{"compound": "ordered In0.25Ga0.75N", "space_group": "P3m1", "method": "r2SCAN + SOC", "remark": "The undoped crystal's own electrons and holes change the coefficient by 10 μV/K or more up to 10¹⁸ per cm³ at 900 K, and the second set's often at heavier doping and lower temperature too. Those values hang on the gap, and on giving electrons and holes the same relaxation time. r2SCAN usually makes a gap too narrow. HSE06 gives these bands a gap of 1.85 eV", "undoped Seebeck coefficient (a, 600 K) [μV/K]": -623, "undoped Seebeck coefficient (a, 900 K) [μV/K]": -399, "undoped Seebeck coefficient (c, 600 K) [μV/K]": -907, "undoped Seebeck coefficient (c, 900 K) [μV/K]": -620}